DFT results

Q: What does WC give for Mg₃ZnSe₄ in R3̄m?
A: The lowest optical phonon at the zone centre (negative if imaginary) is 55.29 cm⁻¹.

Q: What does r2SCAN+rVV10 give for ScSe₃ in Cmcm?
A: The permittivity at 633 nm (ε1) is -4.9 and the permittivity at 633 nm (ε2) is 3.0.

Task: estimate the r2SCAN result for the (110) surface plane of V₅Ge in Cmmm (terminated by a half-occupied layer of Ge, with V beneath).
Answer: outer atoms move out from slab middle (Ge) -0.13 Å

Q: What does r2SCAN give for CePuPt₂As₂ in P3̄m1?
A: The formation energy is -1.31 eV per atom.

As measured, SrTiO3 (Pm-3m) has a surface electron affinity of 3.9 eV.
Q: What does PBEsol give for the (010) surface plane of SrTiO₃ in P2₁/m (5.8 Å thin film)?
A: The surface electron affinity is 1.56 eV.

Task: estimate the r2SCAN result for antiperovskite La₃AlC.
Answer: states at the Fermi level per eV per atom of its element (La 5d) 0.46, states at the Fermi level per eV per atom of its element (La 4f) 0.089, states at the Fermi level per eV per atom of its element (Al 3p) 0.70 and states at the Fermi level per eV per atom of its element (C 2p) 0.57

Q: What does r2SCAN+rVV10 give for Ta₂PdSe₂S₄ in C2/m?
A: The permittivity at 633 nm (ε1) is 12 and the permittivity at 633 nm (ε2) is 6.3.

Task: estimate the r2SCAN with HSE06's shift result for Al₀.₅₁Hf₀.₂₆Y₀.₂₃O₁.₆₃ glass (remark: a learned potential made the glass).
Answer: calculated Tauc gap 5.752 eV and refractive index at 633 nm 1.872

Task: estimate the r2SCAN+rVV10 with HSE06 band edges result for gallium on the aluminum site (Ga_Al) in Cu₂GaAlTe₄ in I4̄ (in the growth environment that most promotes this defect).
Answer: formation energy with Fermi level in mid gap 0.00 eV

Q: What does r2SCAN+rVV10 give for C₁₄H₁₈N₄O₂ in P1̄?
A: The electrons per atom (filled shells, N 2p) is 3.3 and the band centre from the valence band top (filled shells, N 2p) is -4.47 eV.

Task: estimate the r2SCAN result for ZnSiN2 in I-42d.
Answer: formation energy -0.95 eV per atom

Task: estimate the Boltzmann equation in r2SCAN result for MgMnTeO₆ in P312 (remark: without scattering by spins).
Answer: ratio of the best direction's lattice thermal conductivity to the worst's at 300 K by the Boltzmann equation in r2SCAN 2.46, lattice thermal conductivity in its worst direction at 300 K by the Boltzmann equation in r2SCAN 6.65 W/(m K) and mean lattice thermal conductivity in r2SCAN at 300 K 13.1 W/(m K)

Q: What does r2SCAN give for MgMnRh₂C in P4/mmm?
A: The net magnetic moment is 0.00 μB per atom.

Q: What does r2SCAN with HSE06 band edges give for a substitutional nitrogen impurity at the oxygen site (N_O) in Bi₄O₇ in P1̄ (2i site, fractional coordinates 0.11, 0.91, 0.77, in equilibrium with the competing phases the host would decompose into)?
A: The formation energy with Fermi level at valence band top (charge +3) is 1.77 eV, the formation energy with Fermi level at valence band top (charge +2) is 2.33 eV and the formation energy with Fermi level at valence band top (charge -1) is 5.79 eV.

Task: estimate the r2SCAN+SOC result for Hf₂Sb in I4/mmm.
Answer: formation energy -0.45 eV per atom

Q: What does r2SCAN give for the (100) surface plane of BeS in P4₂/mnm (Be-terminated, with S beneath)?
A: The tensile surface stress averaged over directions is 0.5 N/m.

Task: estimate the HSE06 result for La₆IrP₂Se₃ in P1̄.
Answer: density of states within about 0.4 eV of the Fermi level 0.443 states/eV per atom

Q: What does r2SCAN+D3(BJ) give for K₃RbPd₂O₄ in Cm?
A: The mean electronic relative permittivity is 4.082 and the long-wavelength refractive index (mean over directions) is 2.020.

Task: estimate the r2SCAN+U result for LiGaNpCl6 in P42nm.
Answer: electrons per atom (filled shells, Ga 4s) 1.9, band centre from the valence band top (filled shells, Ga 4s) -2.33 eV, electrons per atom (filled shells, Ga 4p) 0.8, electrons per atom (filled shells, Np 6d) 2.1, electrons per atom (filled shells, Np 5f) 3.8 and band centre from the valence band top (filled shells, Np 5f) -1.82 eV

Task: estimate the r2SCAN+rVV10 result for RbGd2CuSe4 in Cmcm.
Answer: electrons per atom (filled shells, Rb 4p) 6.0, band centre from the valence band top (filled shells, Rb 4p) -10.75 eV, electrons per atom (filled shells, Gd 5d) 1.9, electrons per atom (filled shells, Gd 4f) 7.1, band centre from the valence band top (filled shells, Gd 4f) -5.17 eV and electrons per atom (filled shells, Cu 3d) 9.7

Task: estimate the r2SCAN+U+rVV10 result for CsKVCl₆ in Cm.
Answer: site moments (V) 0.98 μB

Q: What does HSE06 give for K₃LuBr₆ in R3?
A: The calculated smallest direct gap is 5.782 eV.

Task: estimate the r2SCAN+rVV10 result for Pmc21 ScAlN2(110) [wurtzite (10-10)] on R-3c AlF3(10-14).
Answer: work of separation 2.46 J/m², shortest distance across 1.77 Å and interface dipole -5.05 eV

Task: estimate the r2SCAN result for the hafnium–carbon complex (Hf_In–C_O) in bixbyite In₂O₃ in Ia3̄ (remark: at or just beyond a band edge in HSE06).
Answer: transition level above valence band (0/-1) 2.16 eV

Task: estimate the r2SCAN+U+rVV10 shifted to the HSE06 gap result for CsTlNiBr₆ in P312.
Answer: calculated onset above band gap 0.19 eV, onset of direct absorption at 10 per μm 3.07 eV, direct absorption at 589 nm 0.00 per μm and efficiency of an ideal solar cell 0.5 μm thick by direct absorption 6.6 %

Task: estimate the MVS result for the (010) surface of Mn2Ta2O7 in C2/m (8.9 Å film) (remark: not the ground state).
Answer: net magnetic moment 0.91 μB per atom

Task: estimate the HSE06 result for Co₄Ni₂AlIn₅ in I4/mmm.
Answer: lowest optical phonon at the zone centre (negative if imaginary) 88.99 cm⁻¹

Task: estimate the r2SCAN+U result for MnUO₄ in Cmmm.
Answer: sizes of spin moments (with spin-orbit coupling, Mn) 4.13 μB, sizes of spin moments (with spin-orbit coupling, U) 0.17 μB and net spin moment (with spin-orbit coupling) 4.99 μB per formula unit

When Cd4SiS6 (Cc) is measured, the band gap is 2.75 eV (monoclinic).
Task: estimate the HSE06 result for Cd₄SiS₆ in Cc.
Answer: calculated least direct gap 2.58 eV and calculated band gap with spin-orbit coupling 2.58 eV

Q: What does r2SCAN + SOC give for holes in La₂TeS₂ in P3̄m1?
A: The Seebeck coefficient at 600 K (doping 1e+18 per cm³) is 622 μV/K, the Seebeck coefficient at 600 K (doping 1e+19 per cm³) is 426 μV/K, the Seebeck coefficient at 600 K (doping 1e+20 per cm³) is 248 μV/K and the Seebeck coefficient at 600 K (doping 1e+21 per cm³) is 118 μV/K.

Task: estimate the r2SCAN result for HfTi₇ in P6̄m2.
Answer: bulk modulus 115 GPa

Q: What does HSE06 give for C₄H₁₂BrP in P6₃mc?
A: The calculated least direct gap is 5.72 eV, the calculated band gap with spin-orbit coupling is 5.56 eV and the calculated least direct gap with spin-orbit coupling is 5.57 eV.